PBEsol+SOC run on CaPtCu2 (R3m, no. 160), on the lattice of CaNiCu2 finished: density of states within about 0.2 eV of the Fermi level = 0.399 states/eV per atom
DFT-HSE06 run on Hf4Zr3SbO16 (P1, no. 1) finished: calculated band gap = 1.96 eV
DFT-HSE06 run on Li2PbHgF8 (C2/m) finished: calculated least direct gap = 4.20 eV, calculated band gap with spin-orbit coupling = 3.54 eV, calculated least direct gap with spin-orbit coupling = 4.07 eV
r2SCAN+rVV10 run on C4H12Cu3N20 (P-1) finished: calculated band gap = 0.79 eV